orthorhombic Al2SrS4 in Fddd, at 600 K by DFT (r2SCAN) => third- to second-order force ratio F_3/F_2 in percent at classical thermal displacements 23, percent of heat-carrying phonon scattering due to four-phonon processes 10, percentage of lattice thermal conductivity from wave-like tunnelling 27
tetragonal Bi2PtRuZr2 in I-42d, at 600 K by DFT (r2SCAN) => third- to second-order force ratio F_3/F_2 in percent at classical thermal displacements 19, percent of heat-carrying phonon scattering due to four-phonon processes 6, percentage of lattice thermal conductivity from wave-like tunnelling 5
orthorhombic Al2CaS4 in Pnma, at 300 K by DFT (r2SCAN) => third- to second-order force ratio F_3/F_2 in percent at classical thermal displacements 17, percent of heat-carrying phonon scattering due to four-phonon processes 5, percentage of lattice thermal conductivity from wave-like tunnelling 10
cubic AlRhFeZr in F-43m, at 300 K by DFT (r2SCAN) => third- to second-order force ratio F_3/F_2 in percent at classical thermal displacements 11, percent of heat-carrying phonon scattering due to four-phonon processes 4, percentage of lattice thermal conductivity from wave-like tunnelling 0.00
FeAs4 in C2/m, at 300 K by DFT (r2SCAN) => third- to second-order force ratio F_3/F_2 in percent at classical thermal displacements 13, percent of heat-carrying phonon scattering due to four-phonon processes 5, percentage of lattice thermal conductivity from wave-like tunnelling 0.00
orthorhombic Nb2BaO6 in C2221, at 300 K by DFT (r2SCAN) => third- to second-order force ratio F_3/F_2 in percent at classical thermal displacements 15, percent of heat-carrying phonon scattering due to four-phonon processes 10, percentage of lattice thermal conductivity from wave-like tunnelling 34
hexagonal Tl3BO3 in P63/m, at 300 K by DFT (r2SCAN) => third- to second-order force ratio F_3/F_2 in percent at classical thermal displacements 18
trigonal AlSiCN in P3m1, at 300 K by DFT (r2SCAN) => third- to second-order force ratio F_3/F_2 in percent at classical thermal displacements 11, percent of heat-carrying phonon scattering due to four-phonon processes 2, percentage of lattice thermal conductivity from wave-like tunnelling 0.00
monoclinic Ba6Te3SeS2 in C2/m, at 600 K by r²SCAN+rVV10 => third- to second-order force ratio F_3/F_2 in percent at classical thermal displacements 28, percent of heat-carrying phonon scattering due to four-phonon processes 14, percentage of lattice thermal conductivity from wave-like tunnelling 13
monoclinic Ti2Mn2CoS8 in C2/m, at 300 K by DFT (r2SCAN) => third- to second-order force ratio F_3/F_2 in percent at classical thermal displacements 19, percent of heat-carrying phonon scattering due to four-phonon processes 6, percentage of lattice thermal conductivity from wave-like tunnelling 13
mayenite electride (Al7Ca6O16), at 300 K by DFT (r2SCAN) => third- to second-order force ratio F_3/F_2 in percent at classical thermal displacements 16, percent of heat-carrying phonon scattering due to four-phonon processes 3, percentage of lattice thermal conductivity from wave-like tunnelling 18
YAgW2O8 in P2/c, at 300 K by DFT (r2SCAN) => third- to second-order force ratio F_3/F_2 in percent at classical thermal displacements 15, percent of heat-carrying phonon scattering due to four-phonon processes 21, percentage of lattice thermal conductivity from wave-like tunnelling 42